[DFT-PBEsol] mu-Ta6Co7: unit cell volume (hexagonal axes, 39 atoms) = 516.1 Å³
[r2SCANh] LiCu7In8S16 (space group I-4): unit cell volume (Z = 2) = 1366 Å³, volume per atom = 21.34 Å³
[MACE-MPA-0 (machine-learned potential)] PdAgC2 (space group R-3m) (remark: doubtful: it relaxed to a cell whose proportions differ from the given one's by over 8%): unit cell volume (hexagonal axes) = 164.3 Å³, number of atoms in the cell = 12
[DFT (LDA)] 2H-tin(IV) sulfide: unit cell volume (3 atoms) = 65.17 Å³
[DFT-PBEsol] AgAuHg2S2 (space group P-1): unit cell volume (Z = 1) = 137.3 Å³, volume per atom = 22.88 Å³
[DFT-PBEsol] Co2PtNi (space group Amm2): unit cell volume (16 atoms) = 186.7 Å³
[optB88-vdW] D022 VNi3: unit cell volume (Z = 2) = 89.22 Å³
[DFT-r2SCAN] Cs3PaO4 (space group I-4m2): unit cell volume = 384.6 Å³, number of formula units Z = 2
[rVV10] CSe2 (carbon diselenide) (space group Pbcn): unit cell volume (12 atoms) = 342.5 Å³
[DFT-PBEsol] RbScO2 (space group R-3m): unit cell volume (hexagonal axes) = 173.2 Å³, number of atoms in the cell = 12
[SevenNet-0 (machine-learned potential)] Zn2HfSnO6 (space group R3): unit cell volume (hexagonal axes) = 354.0 Å³, number of formula units Z = 3
[rev-vdW-DF2] GeZnO2 (space group P4/nmm): unit cell volume (Z = 2) = 120.0 Å³
[DFT (LDA)] WMoPt4 (space group P4/mmm): unit cell volume (6 atoms) = 88.40 Å³
[r2SCAN+rVV10] Sr2PO3N (space group Pnma): unit cell volume (Z = 4) = 385.0 Å³, volume per atom = 13.75 Å³
[DFT-r2SCAN] CaGdZn4 (space group Imm2): unit cell volume = 244.2 Å³, number of formula units Z = 2
[r2SCAN+rVV10] Sr3CuAg2 (space group Pnma): unit cell volume = 726.5 Å³, number of formula units Z = 4
[DFT-PBE] M'-YTaO4 (space group P2/c): unit cell volume = 150.3 Å³, number of formula units Z = 2
[DFT-r2SCAN] YMoPb (space group P4/nmm): unit cell volume (6 atoms) = 139.0 Å³
[DFT-r2SCAN] Hf2Hg (space group I4/mmm): unit cell volume (6 atoms) = 129.1 Å³
[DFT-PBEsol] WRu3FeSi5 (space group P4mm): unit cell volume = 122.5 Å³, number of formula units Z = 1
[DFT-PBEsol] YRh3Si2 (space group P6/mmm): unit cell volume = 94.57 Å³, number of atoms in the cell = 6, volume per atom = 15.76 Å³
[revTPSS] CaLaPdCu (space group F-43m): unit cell volume (Z = 4) = 360.8 Å³, volume per atom = 22.55 Å³
[rVV10] WMoTe4 (space group Pm): unit cell volume = 323.3 Å³, number of formula units Z = 2
[DFT-PBEsol] Bi4Se3Te3 (space group Pm): unit cell volume (20 atoms) = 614.5 Å³